DFT results

[CHGNet 0.3.0+D3(BJ) (machine-learned potential)] SiF4 (C2/c): unit cell volume = 298.3 Å³, number of atoms in the cell = 20
[DFT (LDA)] Ta3NbS10 (Pm, #6): cell volume V (14 atoms) = 328.3 Å³